With SevenNet-0 (machine-learned potential), we obtain for Ga₂La₄Si₅Ge [C2] a conventional cell volume (24 atoms) of 539.0 Å³.
Calculations on ScCu₂YO₄ (scandium copper yttrium oxide) [P-3m1] with r2SCAN yield a conventional cell volume (8 atoms) of 112.3 Å³.
With r2SCAN, we obtain for LiMgNb₃O₉ (lithium magnesium niobium oxide) [P3c1] a conventional cell volume of 324.0 Å³ and a number of atoms in the cell of 28.
Calculations on Ba4Tc3O12 [R-3m] with PBEsol yield a conventional cell volume (hexagonal axes, Z = 3) of 754.7 Å³.
With PBE, we obtain for Cr₃Si (chromium silicide) [Fm-3m] (remark: doubtful) a conventional cell volume of 189.3 Å³ and a number of formula units Z of 4.
With r²SCAN+rVV10, we obtain for Ru₃Se₅F₂ [Cm] a conventional cell volume (160 atoms) of 2693 Å³.
With WC, we obtain for 2H-GaSb a conventional cell volume (Z = 2) of 116.6 Å³.
Calculations on Hf₂W₂SeTe₇ [P3m1] with rev-vdW-DF2 yield a conventional cell volume of 322.0 Å³, a number of formula units Z of 1 and a volume per atom of 26.83 Å³.